Computed values

Within r2SCAN, Ti2IrPd (space group P4/mmm) is found to have a unscreened plasma energy of free electrons of 4.76 eV, a least unscreened plasma energy over polarisations of 4.69 eV, a lowest plasmon of 11.81 eV, a plasmonic quality −ε1/ε2 at 633 nm of 0.18, a sunlight absorbed by an opaque piece of 39 % and a daylight through a 10 nm film of 23 %.